Formula; Symmetry; Theory; Remark; E_f [eV per atom]; measured
InIrO; P-4m2; r2SCAN meta-GGA; -; -0.81; -
monoclinic Cu2Co8Ni; C2/m; HSE06 hybrid DFT; doubtful: the cell isn't fully relaxed; -0.10; -
La2IrSi3; P6/mmm; r2SCAN meta-GGA; -; -0.99; -
tetragonal Cs2CdSnTe4; I-42m; r2SCAN+rVV10; -; -0.82; -
tetragonal La2In3; P4/mbm; r2SCAN meta-GGA; -; -0.65; -
NiZr2N2; I4/mmm; r2SCAN meta-GGA; -; -1.56; -
rhombohedral FeCo5Te6; R-3; PET-OMat-S (machine-learned potential); -; -0.04; -
α-WB; I41/amd; SCAN; -; -0.28; formation enthalpy -71.1 kJ/mol (tetragonal, 298 K)
orthorhombic Mn2Au3Si; Cmcm; r2SCAN meta-GGA; -; -0.17; -
NaLiCdI4; P2/m; r2SCAN meta-GGA; -; -1.26; -
rhombohedral Sr3ScRhO6; R-3c; r2SCAN meta-GGA; -; -2.85; -
triclinic C5H6N4; P-1; r2SCAN+rVV10; -; -0.04; -